amorphous Hf69La26Zr5 oxynitride with 7% N
functional: r2SCAN meta-GGA
remark: a learned potential made the glass
low-frequency dielectric constant: 19.537

amorphous Si–K–Na–O (26.7 at.% Si, 6.8 at.% K, 6.4 at.% Na and 60.1 at.% O)
functional: r2SCAN meta-GGA
remark: a learned potential made the glass
low-frequency dielectric constant: 5.73

amorphous SiN:H (69 at.% Si, 8 at.% N and 23 at.% H, mass density 2.060 g cm⁻³)
functional: r2SCAN meta-GGA
remark: a learned potential made the glass
low-frequency dielectric constant: 13.010

amorphous SbS (atomic ratio Sb:S = 43:57)
functional: r2SCAN meta-GGA
remark: a learned potential made the glass
low-frequency dielectric constant: 19.806

amorphous GeTeSe (atomic ratio Ge:Te:Se = 38:28:34)
functional: r2SCAN meta-GGA
remark: a learned potential made the glass
low-frequency dielectric constant: 17.346

amorphous Al–Hf–Ti–O (22.6 at.% Al, 12.2 at.% Hf, 2.2 at.% Ti and 62.9 at.% O)
functional: r2SCAN meta-GGA
remark: a learned potential made the glass
low-frequency dielectric constant: 12.757

amorphous GeSeS (atomic ratio Ge:Se:S = 13:57:30)
functional: r2SCAN meta-GGA
remark: a learned potential made the glass
low-frequency dielectric constant: 7.567

amorphous GeTeSe (atomic ratio Ge:Te:Se = 40:32:28)
functional: r2SCAN meta-GGA
remark: a learned potential made the glass
low-frequency dielectric constant: 21.210

amorphous Si–Al–O–N (25.3 at.% Si, 10.3 at.% Al, 61.2 at.% O and 3.2 at.% N)
functional: r2SCAN meta-GGA
remark: a learned potential made the glass
low-frequency dielectric constant: 4.957

amorphous La43Zr38Hf19 oxide
functional: r2SCAN meta-GGA
remark: a learned potential made the glass
low-frequency dielectric constant: 22.859

amorphous Si–Ba–Al–O–N (30 at.% Si, 6.9 at.% Ba, 3.7 at.% Al, 33.3 at.% O and 26.1 at.% N)
functional: r2SCAN meta-GGA
remark: a learned potential made the glass
low-frequency dielectric constant: 8.595

amorphous GeTeSe (atomic ratio Ge:Te:Se = 28:56:16)
functional: r2SCAN meta-GGA
remark: a learned potential made the glass
low-frequency dielectric constant: 18.237